* Ti(HAsO4)2·H2O [P21/c]: r²SCAN+rVV10 shifted to the HSE06 gap long-wavelength refractive index 1.80, electronic part of the relative permittivity (ε_el) 3.24, real part of the complex refractive index at 589 nm 1.84, long-wavelength birefringence 0.061, birefringence at 589 nm 0.068, Abbe value 32
* Ag1 Cu2 F8 Si1 [P-1]: r²SCAN shifted to the HSE06 gap long-wavelength refractive index 2.26, electronic part of the relative permittivity (ε_el) 5.11, real part of the complex refractive index at 589 nm 1.52, long-wavelength birefringence 1.505, birefringence at 589 nm 0.392, threshold energy for direct absorption of 1 per micrometer 0.69 eV
* BaLa2Te4 [Cmcm]: r²SCAN+rVV10 shifted to the HSE06 gap long-wavelength refractive index 2.69, electronic part of the relative permittivity (ε_el) 7.21, real part of the complex refractive index at 589 nm 3.10, long-wavelength birefringence 0.028, birefringence at 589 nm 0.066, threshold energy for direct absorption of 1 per micrometer 1.88 eV
* Rb2Ga3 [I4/mmm]: r²SCAN shifted to the HSE06 gap long-wavelength refractive index 3.93, electronic part of the relative permittivity (ε_el) 15.4, real part of the complex refractive index at 589 nm 4.75, long-wavelength birefringence 0.415, birefringence at 589 nm 0.236, threshold energy for direct absorption of 1 per micrometer 0.87 eV